Simulation summary

According to r²SCAN, Y4Pd3Ge [Pmm2] has a product of resistivity and electron mean free path along the least favourable axis of 50.3 ×10⁻¹⁶ Ω m².

According to r²SCAN, HfPtGe [Pnma] has a product of resistivity and electron mean free path along the least favourable axis of 272 ×10⁻¹⁶ Ω m².

At the r²SCAN level, BaNiGa3 [Cmcm] shows a product of resistivity and electron mean free path along the least favourable axis of 21.7 ×10⁻¹⁶ Ω m².

At the r²SCAN+rVV10 level, Ag3BO3 [P63/mmc] shows a product of resistivity and electron mean free path along the least favourable axis of 214 ×10⁻¹⁶ Ω m².

According to r²SCAN, Ti4Rh3Zn [P4/mmm] has a product of resistivity and electron mean free path along the least favourable axis of 16.5 ×10⁻¹⁶ Ω m².

According to r²SCAN, LaPdPt [Imma] has a product of resistivity and electron mean free path along the least favourable axis of 21.9 ×10⁻¹⁶ Ω m².

According to r²SCAN, SrAg9Al2 [I41/amd] has a product of resistivity and electron mean free path along the least favourable axis of 20.3 ×10⁻¹⁶ Ω m².

At the r²SCAN level, NaPtF6 [R-3] shows a product of resistivity and electron mean free path along the least favourable axis of 274 ×10⁻¹⁶ Ω m² and a degree of spin polarization of the current of -100 %.

At the r²SCAN level, LaRuAsF [P4/nmm] shows a product of resistivity and electron mean free path along the least favourable axis of 65.2 ×10⁻¹⁶ Ω m² and a degree of spin polarization of the current of 4 %.

According to r²SCAN, Ni7GaBi2As2 [I4/mmm] has a product of resistivity and electron mean free path along the least favourable axis of 39.2 ×10⁻¹⁶ Ω m².

According to r²SCAN, TaNbNiRh [P4mm] has a product of resistivity and electron mean free path along the least favourable axis of 20.7 ×10⁻¹⁶ Ω m².

At the r²SCAN level, SmNiP [P63/mmc] shows a product of resistivity and electron mean free path along the least favourable axis of 32.2 ×10⁻¹⁶ Ω m².

At the r²SCAN level, BaIrAl3 [Imma] shows a product of resistivity and electron mean free path along the least favourable axis of 65.9 ×10⁻¹⁶ Ω m².

At the r²SCAN+rVV10 level, La4Pd3Bi8 [P-4m2] shows a product of resistivity and electron mean free path along the least favourable axis of 101 ×10⁻¹⁶ Ω m².

According to r²SCAN+rVV10, NiAu3Bi8 [R-3] has a product of resistivity and electron mean free path along the least favourable axis of 15.5 ×10⁻¹⁶ Ω m².

According to r²SCAN, Pt4B [R-3m] has a product of resistivity and electron mean free path along the least favourable axis of 15.0 ×10⁻¹⁶ Ω m².

At the r²SCAN level, Ba4GdPt3O12 [C2/m] shows a product of resistivity and electron mean free path along the least favourable axis of 174 ×10⁻¹⁶ Ω m² and a degree of spin polarization of the current of 94 %.

According to r²SCAN, Ca3Pd9AuB2 [P-3m1] has a product of resistivity and electron mean free path along the least favourable axis of 30.6 ×10⁻¹⁶ Ω m².

At the r²SCAN level, Hf3Cu4Si4 [Immm] shows a product of resistivity and electron mean free path along the least favourable axis of 20.4 ×10⁻¹⁶ Ω m².

According to r²SCAN, In5SnBi [P4/mmm] has a product of resistivity and electron mean free path along the least favourable axis of 11.8 ×10⁻¹⁶ Ω m².

According to r²SCAN, Y4ZnN3 [P63/mmc] has a product of resistivity and electron mean free path along the least favourable axis of 170 ×10⁻¹⁶ Ω m² and a degree of spin polarization of the current of 3 %.

According to r²SCAN, CoP [Cmc21] has a product of resistivity and electron mean free path along the least favourable axis of 57.0 ×10⁻¹⁶ Ω m².

According to r²SCAN+rVV10, MgBi2 [C2/m] has a product of resistivity and electron mean free path along the least favourable axis of 44.7 ×10⁻¹⁶ Ω m².

At the r²SCAN level, VCrRhIr [Pmmm] shows a product of resistivity and electron mean free path along the least favourable axis of 13.0 ×10⁻¹⁶ Ω m².